Calculated properties

optPBE-vdW predicts that Hf3Sn8Ti (space group #89) has a unit cell volume of 302.8 Å³, a number of formula units Z of 1 and a volume per atom of 25.24 Å³.
DFT-r2SCAN gives SrZnSb (space group C2/m) a unit cell volume (12 atoms) of 355.3 Å³.
r2SCAN+rVV10 gives Br6CsLaSn (space group #149) a volume of the unit cell (9 atoms) of 379.9 Å³.
DFT-HSE06 gives Cd7S2Se2Te3 (space group #12) a cell volume V (28 atoms) of 685.3 Å³ and a volume per atom of 24.48 Å³.
r2SCANh predicts that Cu2LuO4Sc (space group #164) has a cell volume V of 108.6 Å³ and a number of atoms in the cell of 8.
PET-OMat-S (machine-learned potential) gives AlGaMgS3Te (space group #1) a cell volume of 177.1 Å³ and a number of formula units Z of 1.
MACE-MPA-0 (machine-learned potential) gives HfNi4Si4Zr (space group #65) a unit cell volume of 274.0 Å³ and a number of formula units Z of 2.
DFT-r2SCAN predicts that Sc4Sb3S (space group Cmmm) has a unit-cell volume (16 atoms) of 376.3 Å³ and a volume per atom of 23.52 Å³.